{"formula": "BaO8Sc4Sr", "sg": "P1", "xc": "MACE-MPA-0 (machine-learned potential)", "min. optical phonon freq. at Γ (imag. as negative) [1/cm]": 48.97}
{"formula": "F-43m ErNiSb(110) on I-42d CuInS2(110)", "xc": "r2SCAN+rVV10", "work of separation W_sep [J m⁻²]": 1.46, "closest atomic contact across the interface [angstrom]": 2.29, "interface dipole potential [eV]": -1.13}
{"formula": "FeNi4Y", "sg": "Cmmm", "xc": "DFT-r2SCAN", "bulk modulus B [GPa]": 155}
{"formula": "HfP2S6", "sg": "Fdd2", "xc": "r2SCAN+rVV10", "VB1–VB2 splitting [eV]": 0.13}
{"formula": "OY3", "sg": "R-3c", "xc": "DFT-r2SCAN", "heat of formation [eV atom⁻¹]": -1.52}
{"formula": "Cr2Mo6Ti3Zr", "sg": "R3m", "xc": "DFT-PBEsol", "min. optical phonon freq. at Γ (imag. as negative) [1/cm]": 110.8}
{"formula": "anatase TiO2", "sg": "I41/amd", "case": "interstitial Pt, in the growth that favours it most", "xc": "r2SCAN with HSE06 band edges", "remark": "further charges may be stable", "defect formation energy at the valence band maximum (q = +5) [eV]": -6.45, "defect formation energy at the valence band maximum (q = +4) [eV]": -6.01, "defect formation energy at the valence band maximum (q = +3) [eV]": -3.61, "defect formation energy at the valence band maximum (q = +2) [eV]": -2.39}
{"formula": "BaO(100)/GaP(110) stack, coincidence cell 2", "xc": "r2SCAN+rVV10", "work of separation W_sep [J m⁻²]": 0.640, "closest atomic contact across the interface [angstrom]": 1.85, "interface dipole potential [eV]": -2.60}
{"formula": "Li3BN2", "sg": "P42/mnm", "case": "holes", "xc": "HSE06 + spin-orbit coupling", "(S²σ/τ)_max at room temperature [×10¹⁰ W/(m K² s)]": 23, "(S²σ/τ)_max at T = 600 K [×10¹⁰ W/(m K² s)]": 42, "(S²σ/τ)_max at T = 900 K [×10¹⁰ W/(m K² s)]": 60}
{"formula": "Cl6MnNb", "sg": "P-31c", "xc": "r2SCAN+U", "calculated Eg^dir [eV]": 0.39}
{"formula": "Sr3Ag9In2", "sg": "Immm", "xc": "DFT-r2SCAN", "ε′(633 nm)": -14, "imaginary permittivity ε″ at 633 nm": 12}
{"formula": "Al2Ca2Ga4MgZn", "sg": "C222", "xc": "r2SCAN+SOC", "average DOS within approximately ±0.4 eV of the Fermi level [states/eV per atom]": 0.219, "enthalpy of mixing ΔH_mix from the I-4m2 end members CaMgGa2Al and CaZnGa2Al [meV per atom]": 6.123}
{"formula": "Fm-3m Mg2Si(111) on I-42d CaGeN2(001)", "xc": "r2SCAN+rVV10", "work of separation W_sep [J m⁻²]": 1.56, "closest atomic contact across the interface [angstrom]": 1.85, "interface dipole potential [eV]": 0.14}
{"formula": "O6Sc3Y", "sg": "Ia-3", "case": "interstitial H atom (H(i))", "xc": "DFT-r2SCAN", "binding energy (BE) of one additional H atom [eV]": -2.39, "relaxation volume Ω_rel of an interstitial hydrogen atom [Å³]": 1.8, "Δμ_tot of the cell upon incorporation of a single H atom [Bohr magnetons]": 1}
{"formula": "CoIrAsO6", "sg": "P-31c", "case": "193Ir Mössbauer spectrum", "xc": "DFT-r2SCAN", "chemical isomer shift of Ir relative to iridium metal [mm/s]": -0.16}
{"formula": "Ag2BeGeS4", "sg": "I-4", "case": "Ge on Be's site", "xc": "DFT-HSE06", "remark": "further charges may be stable", "(2+/0) transition level above the valence band [eV]": 1.32, "(2+/0) transition level below the conduction band [eV]": 1.34, "(0/2-) transition level above the valence band [eV]": 2.65, "(0/2-) transition level below the conduction band [eV]": 0.01}